Calculated properties

Hf<sub>2</sub>SnS<sub>6</sub> (space group P-3m1, No. 164), P = 1 GPa
functional: PET-MAD-S 1.6+D3(BJ) (machine-learned potential)
remark: without LO-TO splitting
highest optical phonon frequency at Γ: 372 1/cm

Au3AlBi2 (space group Pm, #6)
functional: r²SCAN
real dielectric function ε<sub>1</sub>(633 nm): -19
imaginary permittivity ε″ at 633 nm: 33